Computed values

When CdMn3O4 (space group Pm-3m, no. 221) (start: r²SCAN) is calculated with spin-polarised G₀W₀@r2SCAN (with PBE+U's spin-orbit coupling added), the spin–orbit-corrected G₀W₀(r²SCAN) bandgap is 2.19 eV, the CBM spin splitting (G0W0+SOC, r²SCAN starting point) is 0.00 eV and the position of the lowest empty d state relative to the CBM from r²SCAN-based G₀W₀ with spin-orbit coupling is 2.93 eV.
When MnNbO3 (space group P-1) (start: r²SCAN) is calculated with spin-polarised G₀W₀@r2SCAN (with PBEsol+U's spin-orbit coupling added), the spin–orbit-corrected G₀W₀(r²SCAN) bandgap is 1.63 eV, the CBM spin splitting (G0W0+SOC, r²SCAN starting point) is 0.00 eV and the position of the lowest empty d state relative to the CBM from r²SCAN-based G₀W₀ with spin-orbit coupling is 0.00 eV.
We ran spin-polarised G₀W₀@r2SCAN (with PBEsol+U's spin-orbit coupling added) on ZnMn(CO3)2 (space group R-3, no. 148) (start: r²SCAN) and found that its spin–orbit-corrected G₀W₀(r²SCAN) bandgap is 5.96 eV, its CBM spin splitting (G0W0+SOC, r²SCAN starting point) is 0.00 eV and its position of the lowest empty d state relative to the CBM from r²SCAN-based G₀W₀ with spin-orbit coupling is 0.60 eV.
We ran spin-polarised G₀W₀@r2SCAN (with PBE+U's spin-orbit coupling added) on rock-salt manganese(II) oxide (start: r²SCAN) and found that its spin–orbit-corrected G₀W₀(r²SCAN) bandgap is 2.76 eV, its CBM spin splitting (G0W0+SOC, r²SCAN starting point) is 0.00 eV and its position of the lowest empty d state relative to the CBM from r²SCAN-based G₀W₀ with spin-orbit coupling is 1.79 eV.